rhombohedral Sr₃CaRhO₆(10-11) slab (R-3c), O-terminated, with SrCa beneath, from the bulk band edges
functional: r²SCAN
surface ionization energy: 2.99 eV

monoclinic La₂Zr₂O₇ (C2/m), Hᵢ defect, growth conditions giving the lowest defect formation energy
functional: r²SCAN with HSE06 band edges
formation energy with Fermi level in mid gap: 0.57 eV

In4GaP5 (I-4), on the lattice of In4GaAs5
functional: WC
remark: doubtful: the gap is so narrow that the bands may be crossed or inverted
calculated smallest direct gap: 0.025 eV
lab value: unstrained Ga0.2In0.8P (alloy, F-43m): band gap = 1.54 eV (single crystal, 300 K, direct, absorption)

orthorhombic Nb₂B₃(010) deposited on monoclinic La₂SiO₅(010), coincidence cell 2
functional: r²SCAN+rVV10
shortest distance across: 2.06 Å
interface dipole: 2.05 eV